Calculated properties

DFT-r2SCAN predicts that TiTaC (C2/m) has a N_3d(E_F) of Ti in states/(eV·Ti atom) of 0.68, a N_5d(E_F) of Ta in states/(eV·Ta atom) of 0.57 and a N_2p(E_F) of C in states/(eV·C atom) of 0.083.
DFT-r2SCAN predicts that Sc2Pd3Cu4 (C2/m) has a N_3d(E_F) of Sc in states/(eV·Sc atom) of 0.75, a N_4d(E_F) of Pd in states/(eV·Pd atom) of 0.18 and a N_3d(E_F) of Cu in states/(eV·Cu atom) of 0.10.